Compound  Space group  Case  Theory  Remark  Result
Y3O4Br  Cmcm  C-on-O substitution, site 8f at 0 0.27 0.09  r²SCAN with HSE06 band edges  further charges may be stable  (4+/3+) CTL above the VBM 1.14 eV; (4+/3+) CTL below the CBM 4.64 eV; (3+/2+) CTL above the VBM 1.87 eV; (3+/2+) CTL below the CBM 3.90 eV; (2+/+) CTL above the VBM 2.53 eV; (2+/+) CTL below the CBM 3.24 eV
a-N57.14Si42.86  -  vanadium-on-Si substitution, mean over sites  r2SCAN meta-GGA  the same calculation in HSE06 failed its lab check in oxides; a learned potential made the glass  (+/0) CTL above the VBM 0.56 eV; (0/−) CTL above the VBM 1.74 eV; (−/2−) CTL above the VBM 2.65 eV
Sr2GeSe4  Ama2  Al on Ge's site  r²SCAN+rVV10 with HSE06 band edges  -  (0/−) CTL above the VBM 0.68 eV; (0/−) CTL below the CBM 2.02 eV
AgCuHgSiSe4  I-4  antisite Hg on the Ag sublattice  HSE06 hybrid DFT  further charges may be stable  (+/0) CTL above the VBM 0.85 eV; (+/0) CTL below the CBM 0.00 eV
MgHg2Cd2Te5  I-4m2  Te monovacancy, site 2c at 0 0.5 0.25  HSE06 hybrid DFT  -  (2+/0) CTL above the VBM 0.76 eV; (2+/0) CTL below the CBM 0.28 eV
AgIr(SO4)2  C2/m  C on O's site, site 8j at 0.02 0.26 0.29  HSE06 hybrid DFT  -  (+/0) CTL above the VBM 0.43 eV; (+/0) CTL below the CBM 3.20 eV; (0/−) CTL above the VBM 2.22 eV; (0/−) CTL below the CBM 1.41 eV
α-Mg2GeO4  -  Ge monovacancy  HSE06 hybrid DFT  further charges may be stable  (2+/+) CTL above the VBM 1.31 eV; (2+/+) CTL below the CBM 4.16 eV
Ti3GeO8  C222  O vacancy, site 4h at 0 0.3 0.5  DD-RSH-CAM  further charges may be stable  (2+/+) CTL above the VBM 4.26 eV